Simulation summary

| Crystal | Symmetry | Theory | Result |
|---|---|---|---|
| ZrOSe | P213, cubic | DFT (r2SCAN) | 4d-projected electron count per Zr site in the occupied bands 2.0; DOS-weighted average of E − E_VBM over occupied Zr 4d states -3.60 eV; 2p-projected electron count per O site in the occupied bands 4.9; DOS-weighted average of E − E_VBM over occupied O 2p states -4.21 eV; 4p-projected electron count per Se site in the occupied bands 4.6; DOS-weighted average of E − E_VBM over occupied Se 4p states -1.94 eV |
| MgMn2(BO3)2 | R3, rhombohedral | r2SCAN+U | 3d-projected electron count per Mn site in the occupied bands 5.2; DOS-weighted average of E − E_VBM over occupied Mn 3d states -2.41 eV; 2p-projected electron count per B site in the occupied bands 1.0; DOS-weighted average of E − E_VBM over occupied B 2p states -5.92 eV; 2p-projected electron count per O site in the occupied bands 5.1; DOS-weighted average of E − E_VBM over occupied O 2p states -4.26 eV |
| Ta6O13 | C2/m, monoclinic | DFT (r2SCAN) | 5d-projected electron count per Ta site in the occupied bands 2.6; occupied Ta 5d band centre relative to EF -6.45 eV; 2p-projected electron count per O site in the occupied bands 4.9; occupied O 2p band centre relative to EF -6.53 eV |
| Mn2(SO4)(OH)2 | C2/c, monoclinic | r2SCAN+U | 2p-projected electron count per O site in the occupied bands 5.0; DOS-weighted average of E − E_VBM over occupied O 2p states -4.34 eV |
| SrCaHfSnO6 | F-43m, cubic | DFT (r2SCAN) | 2p-projected electron count per O site in the occupied bands 5.1; DOS-weighted average of E − E_VBM over occupied O 2p states -1.96 eV |
| C20H18Fe3N4O18 | P-1, triclinic | r2SCAN+rVV10 | 2p-projected electron count per C site in the occupied bands 2.2; DOS-weighted average of E − E_VBM over occupied C 2p states -7.06 eV; 2p-projected electron count per O site in the occupied bands 4.8; DOS-weighted average of E − E_VBM over occupied O 2p states -6.11 eV |
| RhIr3 | Pm-3m, cubic | DFT (r2SCAN) | 4d-projected electron count per Rh site in the occupied bands 8.1; occupied Rh 4d band centre relative to EF -3.59 eV; 5d-projected electron count per Ir site in the occupied bands 7.8; occupied Ir 5d band centre relative to EF -3.85 eV |
| C12H8Br2HgN4 | P-1, triclinic | r2SCAN+rVV10 | 1s-projected electron count per H site in the occupied bands 0.7; DOS-weighted average of E − E_VBM over occupied H 1s states -5.76 eV; 4p-projected electron count per Br site in the occupied bands 5.5; DOS-weighted average of E − E_VBM over occupied Br 4p states -0.81 eV |